Simulation summary

Within r²SCAN, Hf4AlN4 [I4/m, No. 87] (P = 16 GPa) is found to have a minimum optical phonon frequency ω_min at the Γ point (imaginary modes negative) of 131.7 cm-1.